DFT results

Formula; Space group; Case; Method; Result
CdAg2Y; Fm-3m; -; PBEsol; softest optical mode frequency at q = 0 (negative if unstable) 84.41 cm⁻¹
ordered Hf0.25Zr0.75N; P-6m2; -; PBEsol; "softest optical mode frequency at q = 0 (negative if unstable) 107.2 cm⁻¹; 300 K lattice-scattering resistivity in the basal plane 27.56 μΩ·cm; e-ph resistivity at room temperature (I ∥ c) 7.355 μΩ·cm; λe-ph 0.353; electron mean free path at room temperature 9.439 nm"
Ag2ZnGe; Fm-3m; -; SevenNet-l3i5 (machine-learned potential); softest optical mode frequency at q = 0 (negative if unstable) 65.92 cm⁻¹
antifluorite Rb2Se; Fm-3m; -; PBEsol; softest optical mode frequency at q = 0 (negative if unstable) 78.42 cm⁻¹
ZrCO4; I41/amd; -; PBEsol; "softest optical mode frequency at q = 0 (negative if unstable) 118.4 cm⁻¹; mean clamped-ion dielectric constant 4.562; αV/3 (300 K) 4.481 ppm/°C; CTE perpendicular to c at room temperature 5.553 ppm/°C; CTE ∥ c at room temperature 2.336 ppm/°C; mode-averaged Grüneisen parameter at room temperature 1.034"
Nb2Si2C3; I4/mmm; -; SevenNet-0 (machine-learned potential); softest optical mode frequency at q = 0 (negative if unstable) -405.0 cm⁻¹
carobbiite (KF); -; +1.6% (001) biaxial strain; PBEsol+D3(BJ); softest optical mode frequency at q = 0 (negative if unstable) 192.1 cm⁻¹
CuAu-ordered GaAlN2; P-4m2; +2% biaxial strain in the (001) plane, other dimensions held; MACE-MPA-0+D3(BJ) (machine-learned potential); softest optical mode frequency at q = 0 (negative if unstable) 247.1 cm⁻¹
ordered AlP0.5Sb0.5; P3m1; -; PBEsol; "softest optical mode frequency at q = 0 (negative if unstable) 63.14 cm⁻¹; average κL at room temperature 24.96 W/m-K; 300 K lattice thermal conductivity (LTC) transverse to the c axis 29.18 W/m-K; lattice contribution to the c-axis thermal conductivity at room temperature 16.52 W/m-K; mean κ_lat of the monoisotopic crystal at room temperature 25.29 W/m-K"
RhSe2; P42/mnm; -; PET-OMAD-S (machine-learned potential); softest optical mode frequency at q = 0 (negative if unstable) -117.0 cm⁻¹
Sn3Sb5; P4mm; -; PET-MAD-S 1.6 (machine-learned potential); softest optical mode frequency at q = 0 (negative if unstable) 48.17 cm⁻¹
W2Co; Fm-3m; -; PET-OMat-S (machine-learned potential); softest optical mode frequency at q = 0 (negative if unstable) 134.1 cm⁻¹
B2NP; Pmc21; -; PBEsol; softest optical mode frequency at q = 0 (negative if unstable) 241.8 cm⁻¹
RuIrAgCu; P3m1; -; r2SCAN; softest optical mode frequency at q = 0 (negative if unstable) 55.11 cm⁻¹
δ′-NbN; -; uniaxial strain ∥ [0001]: +1%; PET-OMAD-S (machine-learned potential); softest optical mode frequency at q = 0 (negative if unstable) 183.8 cm⁻¹
rhombohedral Sb; R-3m; -; PBE; softest optical mode frequency at q = 0 (negative if unstable) 106.4 cm⁻¹
AgZr2; I4/mmm; -0.75% (001) biaxial strain; PBEsol; "softest optical mode frequency at q = 0 (negative if unstable) 119.0 cm⁻¹; 300 K lattice-scattering resistivity in the basal plane 30.06 μΩ·cm; e-ph resistivity at room temperature (I ∥ c) 22.37 μΩ·cm; λe-ph 0.434; electron mean free path at room temperature 5.894 nm"
WTa2N3; P-62m; -; MACE-MPA-0 (machine-learned potential); softest optical mode frequency at q = 0 (negative if unstable) 54.41 cm⁻¹
WVCN; R3m; -; PET-MAD-S 1.6 (machine-learned potential); softest optical mode frequency at q = 0 (negative if unstable) 204.2 cm⁻¹
Ti3Mo3Al2; R32; -; r2SCAN; softest optical mode frequency at q = 0 (negative if unstable) 102.0 cm⁻¹
AlWTiC; P63mc; -; PBEsol; "softest optical mode frequency at q = 0 (negative if unstable) 70.73 cm⁻¹; 300 K lattice-scattering resistivity in the basal plane 16.37 μΩ·cm; e-ph resistivity at room temperature (I ∥ c) 68.99 μΩ·cm; λe-ph 0.320; electron mean free path at room temperature 7.492 nm"
TaSiC2; P3m1; -; r2SCAN; "softest optical mode frequency at q = 0 (negative if unstable) 154.0 cm⁻¹; 300 K lattice-scattering resistivity in the basal plane 75.83 μΩ·cm; e-ph resistivity at room temperature (I ∥ c) 77.83 μΩ·cm; λe-ph 0.960; electron mean free path at room temperature 2.246 nm"
LaKTe2; R-3m; -; PBEsol; "softest optical mode frequency at q = 0 (negative if unstable) 87.80 cm⁻¹; average κL at room temperature 2.256 W/m-K; 300 K lattice thermal conductivity (LTC) transverse to the c axis 2.708 W/m-K; lattice contribution to the c-axis thermal conductivity at room temperature 1.354 W/m-K; mean κ_lat of the monoisotopic crystal at room temperature 2.289 W/m-K"
ZrTiO4; I-4m2; +3% biaxial strain in the (001) plane; PBE; "softest optical mode frequency at q = 0 (negative if unstable) -260.3 cm⁻¹; mean clamped-ion dielectric constant 5.660"